[r²SCAN+rVV10] C18H18O in P21: energy above the ground-state hull = 154 meV atom⁻¹, cohesive energy E_c = 5.04 eV/atom, ρ = 1.24 g/cc